Computed values

r2SCAN gives tetragonal SrMg₂In₄ (I4/mmm, #139) a resistivity times mean free path along worst axis of 14.9 ×10⁻¹⁶ Ω m².
r2SCAN + spin-orbit coupling predicts that V5Ru2Rh (I4/mmm) has a spin magnetisation of 0.21 T.
r2SCAN+rVV10 gives rhombohedral Cs₂HgTcCl₆ (R-3m, #166) a Curie Weiss temperature of -15 K.
r2SCAN+rVV10 predicts that a Fm-3m Ni(111)/Fm-3m TaN(100) junction, coincidence cell 2 has a work of separation of 3.58 J/m², a shortest distance across of 2.42 Å and a contact potential of 1.80 eV.
r2SCAN gives rhombohedral Ba₂SrTeO₆ (R-3, #148) a mean phonon frequency (Ba) of 91 cm-1, a mean phonon frequency (Sr) of 173 cm-1, a mean phonon frequency (Te) of 260 cm-1 and a mean phonon frequency (O) of 390 cm-1.
r2SCAN+rVV10 gives monoclinic CuAlTeSe (Cc, #9) a volume of 24.1 Å³/atom.
r2SCAN predicts that SrLa2IrO6 (P21/c) has a mean Bader charge (Sr) of 1.56 e, a mean Bader charge (La) of 2.13 e, a mean Bader charge (Ir) of 1.74 e and a mean Bader charge (O) of -1.26 e.
r2SCAN and HSE06 predicts that monoclinic Na₂CuF₄ (P2₁/c, #14) has a highest polar longitudinal frequency of 546 cm-1.
LDA predicts that orthorhombic GeBi₂S₂Te₂ (Imm2, #44) (remark: doubtful: it includes the strain energy of another functional's geometry) has a formation energy of -0.14 eV/atom.
r2SCAN+rVV10 gives Li2Tl2GeTe4 (Fmm2) a shear modulus of 13 GPa and a Young's modulus of 33 GPa.
r2SCAN+rVV10 gives BaPtBi (P-6m2) a states at the Fermi level per eV per atom of its element (Ba 5d) of 0.41, a states at the Fermi level per eV per atom of its element (Pt 5d) of 0.63, a states at the Fermi level per eV per atom of its element (Bi 6s) of 0.028 and a states at the Fermi level per eV per atom of its element (Bi 6p) of 1.06.
r2SCAN gives tetragonal Ni₁₂Sn₃Te (P4/mmm, #123) an interband ε2 (0.5 eV) of 40, an interband ε2 (0.75 eV) of 55, an interband ε2 (1 eV) of 68, an interband ε2 (1.25 eV) of 55, an interband ε2 (1.5 eV) of 44 and an interband ε2 (2 eV) of 18.
PBEsol gives Mn2Co4In5Ga (I4/mmm) a volume of 14.7 Å³/atom.
r2SCAN predicts that Ti4MoWC4 (Pm) (-0.75% biaxial strain in the (001) plane) has a lowest optical phonon at the zone centre (negative if imaginary) of 131.5 cm⁻¹.
r2SCAN+rVV10 predicts that rhombohedral ordered Cd₀.₅Zn₀.₅Se (R3m, #160) (at 300 K) has a lattice thermal conductivity of 5.7 W/(m K), an isotopically pure lattice thermal conductivity of 5.8 W/(m K), a lattice thermal conductivity in 100 nm grains of 3.3 W/(m K), a lattice thermal diffusivity of 3.6 mm²/s, an isochoric heat capacity of 1.57 MJ/(m³ K) and a heat capacity weighted anharmonic linewidth percent of frequency of 2.0.
r2SCAN predicts that cubic RhZn₇ (Fm-3m, #225) has a states at the Fermi level per eV per atom of its element (Rh 4d) of 0.57 and a states at the Fermi level per eV per atom of its element (Zn 3d) of 0.007.